Simulation summary

compound & symmetry & theory & result \\
\hline
trigonal Cu2EuCaSb2 & No. 164 & r2SCAN & C_abs/V of a small sphere in water (400–700 nm) 13 μm²/μm³; C_abs/V of a small sphere in water (700–1350 nm) 1.4 μm²/μm³ \\
orthorhombic CuTlLi2Cl4 & No. 63 & r2SCAN & ΔE(VB1–VB2) 0.00 eV \\
cubic Mn3MgO4 & No. 215 & r2SCAN & max. atomic moment 3.91 Bohr magnetons; saturation magnetic polarisation Js 0.00 T; energy of the lowest non-ferromagnetic order relative to the ferromagnetic state -220 meV per magnetic atom \\
tetragonal Pt2Pd3 & No. 139 & r2SCAN & electronic density of states N(EF) with SO coupling 1.75 per eV per atom \\